{"compound": "MnSe2Zn", "space_group": "P3m1", "system": "evaluated at temperature T = 300 K", "method": "r²SCAN", "third-order anharmonic force in classically sampled thermal configurations as a percent of the harmonic force": 23, "Γ_4ph as a percentage of Γ_total for heat-carrying phonons": 19, "wave-like tunneling share of κ_L in percent": 1}
{"compound": "NaYS2(10-14)/BaAgSb(0001) interface, coincidence cell 2", "method": "r²SCAN+rVV10 with HSE06 band edges", "valence band offset (film relative to the substrate) [eV]": -3.17, "conduction band offset (film relative to the substrate) [eV]": -0.342}
{"compound": "RbNa2AgO2", "space_group": "Pnnm", "method": "HSE06", "calculated energy gap [eV]": 3.18}
{"compound": "Te6Ti2V", "space_group": "C2/m", "method": "r²SCAN+rVV10", "stiffness matrix element C46 [GPa]": 9.4}
{"compound": "Mg2NiO6W", "space_group": "P2_1/c", "method": "r²SCAN+U", "b-axis hole effective mass [m_0]": 3.0, "effective mass of holes at 3° to the a-axis [m_0]": 3.3, "m_h at 3° to the (001) plane normal [m_0]": 9.3}
{"compound": "As4Ba5", "space_group": "Cmce", "system": "(0 0 1) surface plane, terminated by 2 Ba over As, from the bulk band edges", "method": "r²SCAN+rVV10", "surface electron affinity [eV]": 1.28}
{"compound": "C12H11BrN2O2S", "space_group": "P-1", "method": "r²SCAN+rVV10", "minimum C–S interatomic distance [Å]": 1.72, "minimum H–Br interatomic distance [Å]": 2.27}
{"compound": "Al2Mn", "space_group": "Cmcm", "method": "r²SCAN", "stiffness matrix element C44 [GPa]": 89.3, "stiffness matrix element C55 [GPa]": 109, "stiffness matrix element C66 [GPa]": 97.4}
{"compound": "CdIn2Po4", "space_group": "I-4", "method": "r²SCAN+rVV10", "minimum In–Po interatomic distance [Å]": 2.90, "minimum Cd–Po interatomic distance [Å]": 2.92}
{"compound": "C12H12Cl3NO2", "space_group": "P-1", "method": "HSE06", "calculated energy gap [eV]": 1.75}
{"compound": "Hg4MgTe5", "space_group": "I-4", "system": "temperature: 300", "method": "HSE06", "lattice thermal conductivity along the most conductive direction at 300 K from the Boltzmann transport equation with HSE06 [W/mK]": 0.99, "average lattice thermal conductivity without isotope scattering at 300 K from the Boltzmann transport equation using HSE06 [W/mK]": 0.96, "four-phonon scattering rate normalized to the total rate for heat-carrying phonons at 300 K (BTE at the HSE06 level) [%]": 31.1, "thermal-conductivity-weighted median phonon mean free path at 300 K from HSE06 BTE calculations [nm]": 157.1, "a-axis lattice thermal conductivity at 300 K (BTE, HSE06) [W/mK]": 0.99, "b-axis lattice thermal conductivity at 300 K (HSE06, phonon BTE) [W/mK]": 0.99}
{"compound": "film of RhPb on 6H-SiC(0001)", "method": "r²SCAN with HSE06 band edges", "remark": "this method failed its lab check", "electron injection barrier [eV]": 1.02, "hole injection barrier [eV]": 1.89}
{"compound": "TbZn3", "space_group": "Pnma", "system": "(0 0 1) surface plane, terminated by Tb over Zn", "method": "r²SCAN", "half the trace of the surface stress tensor (tensile positive) [N/m]": 0.6}
{"compound": "amorphous Zr2Al2O7", "system": "Sn on Al's site", "method": "HSE06", "remark": "this method missed its lab check; a learned potential made the glass", "standard deviation over sites of the vertical charge transition level above the VBM, charge 0 to +1 [eV]": 0.68, "standard deviation over sites of the vertical charge transition level above the VBM, charge 0 to -1 [eV]": 0.42, "standard deviation over sites of the vertical charge transition level above the VBM, charge -1 to 0 [eV]": 0.21}
{"compound": "AgNbRb2Te4", "space_group": "Fddd", "method": "r²SCAN+rVV10", "volume per atom [A^3/atom]": 37.4}
{"compound": "PPtY", "space_group": "P6_3/mmc", "method": "r²SCAN", "reflectivity (450 nm) [%]": 34, "reflectivity (550 nm) [%]": 34, "reflectivity (633 nm) [%]": 39, "reflectivity (650 nm) [%]": 41}